First-principles data

[HSE06] SnGe4Si(010) surface (Cm, no. 8), hydrogen-terminated film, 6.1 Å thick: z_max − z_min of the non-H nuclei in the slab = 4.173 Å, minimum interatomic distance excluding H atoms = 2.392 Å